Simulation summary

| Formula | Space group | Method | Remark | Total magnetic moment [μB per formula unit] |
|---|---|---|---|---|
| alpha′-CoFe | - | PW91 | doubtful | 0.22 |
| FeOCl (iron oxychloride) | Pca2_1, no. 29 | r2SCAN+U | - | 0.00 |
| Na2O7Pu2 | C2/m, no. 12 | r2SCAN+U | - | 0.00 |
| In2Mn2Ga2O9 | Pbam | PBE+U | another spin order may be lower | 6.0 |
| Cr2AlB2 | Cmmm | DFT-r2SCAN | - | 0.00 |
| β-indium(I) chloride | - | DFT-PBE | - | 0.00 |
| Cu2GdI5 | I4/m, no. 87 | DFT-r2SCAN | - | 0.00 |
| BaHgO2 | P63/mcm | DFT-HSE06 | - | 0.00 |
| Ca3Cu2FeN4 | P-4m2, no. 115 | DFT-PBEsol | - | 0.00 |
| CdCoO3 | Pm-3m, no. 221 | PW91 | doubtful; another spin order may be lower | 2.46 |
| Co2Cs4O5Rb2 | C2/m, no. 12 | DFT-r2SCAN | - | 0.00 |
| Ce6O12W | R-3, no. 148 | r2SCAN+U | - | 6.00 |
| Ba3GeSeS4 | R3m | rev-vdW-DF2 | - | 0.00 |
| InNaSe2 | Fd-3m, no. 227 | r2SCAN+rVV10 | - | 0.00 |
| Co2PbZr | Fm-3m, no. 225 | DFT-PBE | - | 2.0 |
| Mn4NiPd3 | Fmmm, no. 69 | DFT-r2SCAN | another spin order may be lower | 18.45 |
| CrFePd3Pt3 | Amm2, no. 38 | DFT-PBEsol | another spin order may be lower | 7.11 |
| NpO2F2 (neptunyl fluoride) | R-3m, no. 166 | DFT-HSE06 | other calculations of this phase find no net moment | 1.0 |
| AgF6MgNa2 | P2_1/c, no. 14 | DFT-r2SCAN | - | 0.00 |
| Ba2HSb | R-3m, no. 166 | r2SCAN+rVV10 | - | 0.00 |
| TaCo2Pd | R-3m | DFT-r2SCAN | - | 0.00 |
| Al4Sr | I4/mmm, no. 139 | DFT-r2SCAN | - | 0.00 |
| MnCo2In3 | P4/mmm | MS-B86bl | another spin order may be lower | 4.68 |
| Ni3Si2Zr | P6/mmm, no. 191 | HISS | - | 1.78 |
| As4Ba3Ni6O24V2 | P1, no. 1 | DFT-r2SCAN | - | 0.00 |
| Be3Na2O4 | C2, no. 5 | DFT-r2SCAN | - | 0.00 |
| LaTaO4 (lanthanum tantalate) | Pbcm, no. 57 | r2SCAN+rVV10 | - | 0.00 |
| KOSc2Te2 | P4/mmm, no. 123 | DFT-r2SCAN | - | 0.00 |
| Co3Nb3Ni5 | Cm, no. 8 | DFT-r2SCAN | another spin order may be lower | 2.24 |
| AsCePd | P6_3/mmc, no. 194 | r2SCAN+rVV10 | the magnetic order is undecided | 1.01 |
| CaNi4P3 | P4/mmm | r2SCAN+rVV10 | - | 0.00 |
| WNF | P63mc | r2SCAN+rVV10 | - | 0.00 |